First-principles data

r2SCAN gives tetragonal ordered Hf0.5Ti0.5CuSi2 in P4mm an energy above the hull (EAH) of 14 meV atom⁻¹, a cohesive energy per atom of 5.14 eV per atom, a D(EF) of 0.41 per eV per atom, a bare Sommerfeld coefficient of 3.84 mJ/(mol K²), a density ρ of 6.75 g/cm^3 and a formation enthalpy with spin-orbit coupling of -0.450 eV per atom.

r2SCAN gives tetragonal AgIn2Mg9 in P4/mmm an energy above the hull (EAH) of 24 meV atom⁻¹, a cohesive energy per atom of 2.02 eV per atom, a D(EF) of 0.39 per eV per atom, a bare Sommerfeld coefficient of 11.0 mJ/(mol K²) and a density ρ of 3.59 g/cm^3.

r²SCAN, quasi-harmonic to first order, at constant pressure, with the electrons' part, if any gives tetragonal hafnium germanate (HfGeO4) in I41/a a CP (r²SCAN, T = 300 K) of 108.0 J/(mol K).

PBEsol+DMFT gives ZrVS3Se in Pm (-0.75% uniaxial strain along [010]) a γ of 23.970 mJ/(mol K²).

PBEsol+DMFT gives the (100) surface plane of orthorhombic HfOTi2 in Cmmm (9.2 Å film) a γ of 10.300 mJ/(mol K²).

PBEsol+DMFT predicts that trigonal CMn6N2 in P-31m has a γ of 128.70 mJ/(mol K²).

PBEsol+DMFT predicts that orthorhombic CoGeZr in Pnma has a γ of 6.405 mJ/(mol K²).

PBEsol+DMFT gives tetragonal CoNi3 in I4/mmm a γ of 110.40 mJ/(mol K²).